{"compound": "BiIrO8Sc2(100) surface", "space_group": "#65", "system": "terminated by O over O", "method": "r²SCAN", "moment within spheres of topmost atoms (Ir) [μB]": 0.38}
{"compound": "CaLa2MoO6", "space_group": "P21/c", "system": "(10-1) surface, ending in O over O and O", "method": "r2SCAN+U", "moment within spheres of topmost atoms (Mo) [μB]": 0.95}
{"compound": "NiPt4(101) surface", "space_group": "#87", "system": "terminated by a half layer of Ni over Pt", "method": "r²SCAN", "moment within spheres of topmost atoms (Ni) [μB]": 1.15, "moment within spheres of topmost atoms (Pt) [μB]": 0.27}
{"compound": "NdNiB5O10", "space_group": "P21/c", "system": "(010) surface, ending in half a plane of O over 2 B (out of NiB2O2), O, BO (out of BO2), O (out of BO2), NiO2 (out of NiB2O2), O, half a plane of O, NdB2, O, O, O, O, NdB2, 2 O, O, NiB2O2, O, BO2 and BO2", "method": "r2SCAN+U", "remark": "4f moments left out", "moment within spheres of topmost atoms (Ni) [μB]": 1.66}
{"compound": "CCa2Fe2Si2(001) surface", "space_group": "#12", "system": "terminated by Ca over Si", "method": "r²SCAN", "moment within spheres of topmost atoms (Fe) [μB]": 0.94}
{"compound": "Fe3Pd2Pt(010) surface", "space_group": "#65", "system": "terminated by FePd over FePt", "method": "r²SCAN", "moment within spheres of topmost atoms (Pd) [μB]": 0.31, "moment within spheres of topmost atoms (Fe) [μB]": 3.36, "moment within spheres of topmost atoms (Pt) [μB]": 0.43}
{"compound": "gamma′-Fe3NNi(110) surface", "system": "terminated by a half layer of Fe over FeNiN", "method": "r²SCAN", "moment within spheres of topmost atoms (Fe) [μB]": 2.87, "moment within spheres of topmost atoms (Ni) [μB]": 0.93}
{"compound": "La2MoO5", "space_group": "I4/m", "system": "(101) surface, ending in O over La", "method": "r2SCAN+U", "moment within spheres of topmost atoms (Mo) [μB]": 0.25}
{"compound": "MnNbP(210) surface", "space_group": "#62", "system": "terminated by P over Nb", "method": "r²SCAN", "moment within spheres of topmost atoms (Mn) [μB]": 3.13}
{"compound": "EuPdGa3", "space_group": "Cmcm", "system": "(001) surface, ending in half a plane of EuPdGa over 2 Ga", "method": "r²SCAN", "moment within spheres of topmost atoms (Eu) [μB]": 6.85}
{"compound": "potassium lead hexanitronickelate(II)", "space_group": "#202", "system": "(110) facet, terminated by O over 2 O, 2 N, O and 2 O", "method": "r2SCAN+U", "moment within spheres of topmost atoms (Ni) [μB]": 1.56}
{"compound": "Cu2La2O5(001) surface", "space_group": "#15", "system": "terminated by Cu over CuO2", "method": "r²SCAN", "moment within spheres of topmost atoms (Cu) [μB]": 0.51}
{"compound": "In6IrO12(10-11) surface", "space_group": "#148", "system": "terminated by InO2 over In", "method": "r²SCAN", "moment within spheres of topmost atoms (Ir) [μB]": 1.07}